Computed values

hexagonal MoS₄Se₄W₃ [P6̄m2, hexagonal]; r2SCAN+rVV10; electron density of states mass 1.5 m_e; effective density of conduction states at 300 K 4.7e+19 per cm³; distance to the next conduction band 0.00 eV; hole mass 0.91 m_e; hole density of states mass 0.82 m_e; effective density of valence states at 300 K 1.9e+19 per cm³
monoclinic LiO₅PaV [C2/c, monoclinic]; r2SCAN; electron density of states mass 2.0 m_e; effective density of conduction states at 300 K 7.2e+19 per cm³; distance to the next conduction band of its spin 0.00 eV; distance to the conduction bottom of the other spin 0.51 eV; hole mass 2.8 m_e; hole density of states mass 1.7 m_e
monoclinic CrO₁₂P₄ [P2₁, monoclinic]; r2SCAN+U; electron density of states mass 16 m_e; effective density of conduction states at 300 K 1.6e+21 per cm³; distance to the next conduction band of its spin 0.00 eV; distance to the conduction bottom of the other spin 2.22 eV; hole mass 14 m_e; hole density of states mass 8.0 m_e
triclinic F₆MnTl [P1̄, triclinic]; r2SCAN+U; electron density of states mass 2.1 m_e; effective density of conduction states at 300 K 7.7e+19 per cm³; distance to the next conduction band of its spin 1.02 eV; hole mass 29 m_e; hole density of states mass 14 m_e; effective density of valence states at 300 K 1.3e+21 per cm³
cubic CoScTe [F4̄3m, cubic]; r2SCAN; electron density of states mass 5.3 m_e; effective density of conduction states at 300 K 3.1e+20 per cm³; distance to the next conduction band 1.01 eV; hole mass 0.56 m_e; hole density of states mass 2.0 m_e; effective density of valence states at 300 K 7.3e+19 per cm³
monoclinic Br₄I₂Tl₂U [C2/m, monoclinic]; r2SCAN+U; electron density of states mass 15 m_e; effective density of conduction states at 300 K 1.4e+21 per cm³; distance to the next conduction band of its spin 0.27 eV; distance to the conduction bottom of the other spin 1.00 eV; hole mass 4.0 m_e; hole density of states mass 4.1 m_e
monoclinic F₅N₃OZr₄ [P2₁/c, monoclinic]; r2SCAN; electron density of states mass 1.2 m_e; effective density of conduction states at 300 K 3.4e+19 per cm³; distance to the next conduction band 0.00 eV; hole mass 1.4 m_e; hole density of states mass 2.5 m_e; effective density of valence states at 300 K 9.8e+19 per cm³
orthorhombic CuHfNaSe₃ [Pnma, orthorhombic]; r2SCAN; electron density of states mass 1.5 m_e; effective density of conduction states at 300 K 4.6e+19 per cm³; distance to the next conduction band 0.00 eV; hole mass 0.86 m_e; hole density of states mass 2.1 m_e; effective density of valence states at 300 K 7.9e+19 per cm³
orthorhombic BaPdSc₂Se₄ [Cmcm, orthorhombic]; r2SCAN; electron density of states mass 2.3 m_e; effective density of conduction states at 300 K 8.5e+19 per cm³; distance to the next conduction band 0.00 eV; hole mass 1.0 m_e; hole density of states mass 1.2 m_e; effective density of valence states at 300 K 3.3e+19 per cm³
triclinic GdO₉Ta₃ [P1̄, triclinic]; r2SCAN; electron density of states mass 0.96 m_e; effective density of conduction states at 300 K 2.4e+19 per cm³; distance to the next conduction band of its spin 0.02 eV; hole mass 5.2 m_e; hole density of states mass 4.5 m_e; effective density of valence states at 300 K 2.4e+20 per cm³
rhombohedral CrF₁₂Li₆ [R3̄, rhombohedral]; r2SCAN; electron density of states mass 31 m_e; effective density of conduction states at 300 K 4.4e+21 per cm³; distance to the next conduction band 0.00 eV; hole mass 10 m_e; hole density of states mass 7.0 m_e; effective density of valence states at 300 K 4.6e+20 per cm³
NaSb(PO4)2 [C2/m]; r2SCAN; electron density of states mass 1.0 m_e; effective density of conduction states at 300 K 2.7e+19 per cm³; distance to the next conduction band 3.59 eV; hole mass 2.3 m_e; hole density of states mass 3.2 m_e; effective density of valence states at 300 K 1.4e+20 per cm³